Computed values

With DFT (PBEsol), we obtain for Y2CuSi3 (space group Imm2, orthorhombic) a volume of the unit cell of 217.9 Å³ and a number of atoms in the cell of 12.